Computed values

Q: What does N12 give for EuCl3 [P63/m]?
A: The calculated band gap is 0.00 eV.

Task: estimate the r²SCAN+U result for ClFe$_2$O$_4$P [C2/c].
Answer: nearest neighbours (P–O) 1.50 Å, nearest neighbours (Fe–O) 1.93 Å and nearest neighbours (Fe–Cl) 2.47 Å

Q: What does r2SCAN give for Al$_3$Cu$_2$Sr [P6/mmm]?
A: The density is 4.569 g/cm³, the mean distance to the nearest neighbour is 2.690 Å, the lattice constant a is 5.500 Å, the lattice constant c is 4.101 Å and the mean distance from the Cu site to its 6 nearest neighbours is 2.593 Å.

Q: What does PBEsol give for GaSc$_3$Zn$_2$ [P$\bar{3}$m1] (+1.6% biaxial strain in the (0001) plane) (remark: without LO-TO splitting)?
A: The highest zone-center phonon frequency is 239 cm-1.

Task: estimate the r2SCAN result for GaPtSi$_2$ [C2/m].
Answer: density 7.93 g/cm³, energy above competing phases 84 meV/atom, cohesive energy 4.81 eV/atom and states at Fermi level 0.23 per eV per atom

Q: What does r2SCAN give for CGe$_2$OTi$_4$ [P$\bar{3}$m1]?
A: The states at the Fermi level is 0.48 per eV per atom.

Q: What does r2SCAN give for Pd8Pt2Al [C2/m]?
A: The formation energy is -0.26 eV/atom.

Task: estimate the r²SCAN shifted to the HSE06 gap result for delafossite AgAlO2 [R-3m].
Answer: onset of direct absorption at 1 per μm 4.16 eV, calculated onset above band gap 1.35 eV, onset of direct absorption at 10 per μm 4.20 eV, direct absorption at 589 nm 0.00 per μm and efficiency of an ideal solar cell 0.5 μm thick by direct absorption 0.0 %

Q: What does r2SCAN give for a neutral missing Dy atom in ClDyO$_3$Se [Pnma] (Dy-rich)?
A: The unrelaxed formation energy is 16.48 eV and the change of net moment without 4f moments is 1 μB.

Task: estimate the HSE06 result for La$_2$MoO$_{10}$Se$_2$ [P$\bar{1}$].
Answer: calculated band gap 4.59 eV

Task: estimate the r2SCAN result for LiO$_2$Sc [I4$_1$/amd].
Answer: hole mass (in the ab plane) 1.3 m_e and hole mass (along c) 3.6 m_e

Task: estimate the r²SCAN+U+rVV10 result for Br$_5$MnNaSr [C2/c].
Answer: quadrupole coupling size (Sr) 27.7 MHz, highest NQR line (Sr) 4.27 MHz, field gradient Vzz (Mn) 1.01 ×10²¹ V/m², field gradient's asymmetry (Mn) 0.84, quadrupole coupling size (Mn) 8.09 MHz and highest NQR line (Mn) 2.20 MHz